{"compound": "AgKS", "space_group": "P63/mmc", "method": "r²SCAN", "cell volume [Å³]": 148.8, "number of formula units Z": 2}
{"compound": "Nb2VC2", "space_group": "C2/m", "method": "r²SCAN", "cell volume (Z = 4) [Å³]": 244.2}
{"compound": "La2O7Tc2", "space_group": "Fd-3m", "method": "r²SCAN", "cell volume [Å³]": 1176, "number of formula units Z": 8}
{"compound": "BaO3Ta", "space_group": "Pm-3m", "method": "LDA", "cell volume [Å³]": 65.95, "number of formula units Z": 1}
{"compound": "Co6TaW", "space_group": "P4/mmm", "method": "GGA-PBE", "cell volume [Å³]": 94.36, "number of formula units Z": 1, "volume per atom [Å³]": 11.80}
{"compound": "CoNiPdPt3Si6", "space_group": "Pm", "method": "MACE-MPA-0 (machine-learned potential)", "cell volume [Å³]": 161.7, "number of formula units Z": 1, "volume per atom [Å³]": 13.47}
{"compound": "Fe4Rh", "space_group": "I4/m", "method": "r²SCAN", "cell volume [Å³]": 123.8, "number of atoms in the cell": 10}
{"compound": "SmTcIrP2", "space_group": "P4/nmm", "method": "LDA", "cell volume (10 atoms) [Å³]": 159.4}